Crystal  Symmetry  System  Method  Result
TlScCl2F4  C2/m  -  HSE06  calculated smallest direct gap 3.527 eV
monoclinic ordered PbS0.25Se0.75  C2/m  (010) slab, 8.6 Å thin film  HISS  calculated smallest direct gap 2.005 eV
orthorhombic Sr3GeO  Imma  cell parameters taken from Ba3GeO  HSE06  calculated smallest direct gap 0.470 eV
monoclinic Nb2Sn2PtS10  Cm  -  HISS  calculated smallest direct gap 0.531 eV
monoclinic Zn2Sb2O7  C2/m  under uniaxial strain of -1.2% in the [001] direction  GW (G₀W₀@HSE06)  calculated smallest direct gap 4.554 eV
trigonal Mg2Cd4Se5Te  P3m1  P = 0.5 GPa  GW (G₀W₀@r2SCAN)  calculated smallest direct gap 1.360 eV
SrN6  P21/m  -  HSE06  calculated smallest direct gap 5.191 eV; median energy of the optical transitions 7.119 eV
K3H2F  I4/mmm  -  evGW0@r2SCAN  calculated smallest direct gap 7.500 eV